Computed values

FeTa2O6 (P42/mnm) | r²SCAN+U | highest phonon frequency 890 cm-1 | mean phonon frequency 359 cm-1 | Debye temperature of the mean phonon frequency 688 K | widest phonon gap 0 cm-1 | zero point energy 66.7 meV/atom | isochoric specific heat at 298 K 0.334 J/(g K)